Calculated properties

At the r2SCAN shifted to the HSE06 gap level, rhombohedral Sr₃Lu(BO₃)₃ in R3̄ shows an onset of direct absorption at 1 per μm of 7.24 eV, a theoretical onset above band gap of 0.67 eV, an onset of direct absorption at 10 per μm of 7.68 eV, a direct absorption at 589 nm of 0.00 per μm and an efficiency of an ideal solar cell 0.5 μm thick by direct absorption of 0.0 %.
According to r2SCAN+U shifted to the HSE06 gap, monoclinic Na₂MgMnO₄ in P2/m has an onset of direct absorption at 1 per μm of 3.63 eV, a theoretical onset above band gap of 0.62 eV, an onset of direct absorption at 10 per μm of 4.03 eV, a direct absorption at 589 nm of 0.00 per μm and an efficiency of an ideal solar cell 0.5 μm thick by direct absorption of 0.9 %.
According to r2SCAN+rVV10 shifted to the HSE06 gap, triclinic C₁₆H₂₈N₆O₁₆U₂ in P1̄ has an onset of direct absorption at 1 per μm of 3.53 eV, a theoretical onset above band gap of 0.00 eV, an onset of direct absorption at 10 per μm of 3.53 eV, a direct absorption at 589 nm of 0.00 per μm and an efficiency of an ideal solar cell 0.5 μm thick by direct absorption of 0.5 %.
At the r2SCAN+rVV10 shifted to the HSE06 gap level, orthorhombic Ba₂ScInS₅ in Cmc2₁ shows an onset of direct absorption at 1 per μm of 3.00 eV, a theoretical onset above band gap of 0.17 eV, an onset of direct absorption at 10 per μm of 3.72 eV, a direct absorption at 589 nm of 0.00 per μm and an efficiency of an ideal solar cell 0.5 μm thick by direct absorption of 4.3 %.
At the r2SCAN shifted to the HSE06 gap level, rhombohedral Gd₃AmZr₄O₁₄ in R3̄m shows an onset of direct absorption at 1 per μm of 4.92 eV, a theoretical onset above band gap of 1.48 eV, an onset of direct absorption at 10 per μm of 6.84 eV, a direct absorption at 589 nm of 0.00 per μm and an efficiency of an ideal solar cell 0.5 μm thick by direct absorption of 0.4 %.
At the r2SCAN shifted to the HSE06 gap level, monoclinic Li₂OsO₅ in Cc shows an onset of direct absorption at 1 per μm of 2.99 eV, a theoretical onset above band gap of 0.12 eV, an onset of direct absorption at 10 per μm of 3.18 eV, a direct absorption at 589 nm of 0.00 per μm and an efficiency of an ideal solar cell 0.5 μm thick by direct absorption of 4.2 %.
According to r2SCAN shifted to the HSE06 gap, triclinic YZr₃F₁₅ in P1̄ has an onset of direct absorption at 1 per μm of 8.23 eV, a theoretical onset above band gap of 0.11 eV, an onset of direct absorption at 10 per μm of 8.65 eV, a direct absorption at 589 nm of 0.00 per μm and an efficiency of an ideal solar cell 0.5 μm thick by direct absorption of 0.0 %.
According to r2SCAN+rVV10 shifted to the HSE06 gap, triclinic C₂₈H₃₄N₈O₄Se₂ in P1̄ has an onset of direct absorption at 1 per μm of 3.17 eV, a theoretical onset above band gap of 0.04 eV, an onset of direct absorption at 10 per μm of 3.21 eV, a direct absorption at 589 nm of 0.00 per μm and an efficiency of an ideal solar cell 0.5 μm thick by direct absorption of 2.7 %.
At the r2SCAN+rVV10 shifted to the HSE06 gap level, hexagonal PuHBr₂ in P6₃/mmc shows an onset of direct absorption at 1 per μm of 3.15 eV, a theoretical onset above band gap of 0.00 eV, an onset of direct absorption at 10 per μm of 3.22 eV, a direct absorption at 589 nm of 0.00 per μm and an efficiency of an ideal solar cell 0.5 μm thick by direct absorption of 2.5 %.
According to r2SCAN+rVV10 shifted to the HSE06 gap, monoclinic C₈H₈OS₂ in P2₁ has an onset of direct absorption at 1 per μm of 4.84 eV, a theoretical onset above band gap of 0.33 eV, an onset of direct absorption at 10 per μm of 4.89 eV, a direct absorption at 589 nm of 0.00 per μm and an efficiency of an ideal solar cell 0.5 μm thick by direct absorption of 0.0 %.
At the r2SCAN+rVV10 shifted to the HSE06 gap level, monoclinic Sr₃Ag₂Br₈ in C2/m shows an onset of direct absorption at 1 per μm of 4.38 eV, a theoretical onset above band gap of 0.30 eV, an onset of direct absorption at 10 per μm of 4.79 eV, a direct absorption at 589 nm of 0.00 per μm and an efficiency of an ideal solar cell 0.5 μm thick by direct absorption of 0.0 %.
According to r2SCAN+rVV10 shifted to the HSE06 gap, trigonal Fr₃Br₂Cl in P3̄m1 has an onset of direct absorption at 1 per μm of 5.22 eV, a theoretical onset above band gap of 0.10 eV, an onset of direct absorption at 10 per μm of 6.08 eV, a direct absorption at 589 nm of 0.00 per μm and an efficiency of an ideal solar cell 0.5 μm thick by direct absorption of 0.0 %.
According to r2SCAN shifted to the HSE06 gap, rhombohedral BaMg₂(PO₄)₂ in R3̄ has an onset of direct absorption at 1 per μm of 8.54 eV, a theoretical onset above band gap of 1.07 eV, an onset of direct absorption at 10 per μm of 8.74 eV, a direct absorption at 589 nm of 0.00 per μm and an efficiency of an ideal solar cell 0.5 μm thick by direct absorption of 0.0 %.
According to r2SCAN+rVV10 shifted to the HSE06 gap, monoclinic C₆H₆AgNO₂ in P2₁/c has an onset of direct absorption at 1 per μm of 4.49 eV, a theoretical onset above band gap of 0.07 eV, an onset of direct absorption at 10 per μm of 4.57 eV, a direct absorption at 589 nm of 0.00 per μm and an efficiency of an ideal solar cell 0.5 μm thick by direct absorption of 0.0 %.
According to r2SCAN+rVV10 shifted to the HSE06 gap, orthorhombic C₁₀H₁₀AgF₆N₄PS in P2₁2₁2 has an onset of direct absorption at 1 per μm of 4.05 eV, a theoretical onset above band gap of 0.03 eV, an onset of direct absorption at 10 per μm of 4.31 eV, a direct absorption at 589 nm of 0.00 per μm and an efficiency of an ideal solar cell 0.5 μm thick by direct absorption of 0.0 %.
At the r2SCAN+U shifted to the HSE06 gap level, orthorhombic YCrO₃ shows an onset of direct absorption at 1 per μm of 4.67 eV, a theoretical onset above band gap of 0.24 eV, an onset of direct absorption at 10 per μm of 5.25 eV, a direct absorption at 589 nm of 0.00 per μm and an efficiency of an ideal solar cell 0.5 μm thick by direct absorption of 0.0 %.
According to r2SCAN+rVV10 shifted to the HSE06 gap, monoclinic ZnGa₂Cl₆ in C2/c has an onset of direct absorption at 1 per μm of 4.63 eV, a theoretical onset above band gap of 0.00 eV, an onset of direct absorption at 10 per μm of 4.88 eV, a direct absorption at 589 nm of 0.00 per μm and an efficiency of an ideal solar cell 0.5 μm thick by direct absorption of 0.0 %.
According to r2SCAN+rVV10 shifted to the HSE06 gap, tellurite (TeO₂) has an onset of direct absorption at 1 per μm of 3.56 eV, a theoretical onset above band gap of 0.27 eV, an onset of direct absorption at 10 per μm of 4.18 eV, a direct absorption at 589 nm of 0.00 per μm and an efficiency of an ideal solar cell 0.5 μm thick by direct absorption of 1.0 %.
At the r2SCAN+rVV10 shifted to the HSE06 gap level, orthorhombic Ba₃Se₂S in Immm shows an onset of direct absorption at 1 per μm of 3.07 eV, a theoretical onset above band gap of 0.21 eV, an onset of direct absorption at 10 per μm of 3.35 eV, a direct absorption at 589 nm of 0.00 per μm and an efficiency of an ideal solar cell 0.5 μm thick by direct absorption of 3.4 %.
According to r2SCAN shifted to the HSE06 gap, BaPuF5 in P4/mmm has an onset of direct absorption at 1 per μm of 5.94 eV, a theoretical onset above band gap of 2.30 eV, an onset of direct absorption at 10 per μm of 6.57 eV, a direct absorption at 589 nm of 0.00 per μm and an efficiency of an ideal solar cell 0.5 μm thick by direct absorption of 0.0 %.
According to r2SCAN+rVV10 shifted to the HSE06 gap, Cd(OH)2 in P-3m1 has an onset of direct absorption at 1 per μm of 4.00 eV, a theoretical onset above band gap of 0.57 eV, an onset of direct absorption at 10 per μm of 4.85 eV, a direct absorption at 589 nm of 0.00 per μm and an efficiency of an ideal solar cell 0.5 μm thick by direct absorption of 0.0 %.
According to r2SCAN shifted to the HSE06 gap, triclinic K₉Eu₃Si₁₂O₃₂F₂ in P1̄ has an onset of direct absorption at 1 per μm of 4.07 eV, a theoretical onset above band gap of 0.00 eV, an onset of direct absorption at 10 per μm of 9.78 eV, a direct absorption at 589 nm of 0.00 per μm and an efficiency of an ideal solar cell 0.5 μm thick by direct absorption of 0.0 %.
At the r2SCAN+U shifted to the HSE06 gap level, triclinic ZnV₄(PO₄)₆ in P1̄ shows an onset of direct absorption at 1 per μm of 2.81 eV, a theoretical onset above band gap of 0.08 eV, an onset of direct absorption at 10 per μm of 3.06 eV, a direct absorption at 589 nm of 0.00 per μm and an efficiency of an ideal solar cell 0.5 μm thick by direct absorption of 6.5 %.
According to r2SCAN shifted to the HSE06 gap, NaTl(BF4)2 in P-3 has an onset of direct absorption at 1 per μm of 7.61 eV, a theoretical onset above band gap of 0.17 eV, an onset of direct absorption at 10 per μm of 7.62 eV, a direct absorption at 589 nm of 0.00 per μm and an efficiency of an ideal solar cell 0.5 μm thick by direct absorption of 0.0 %.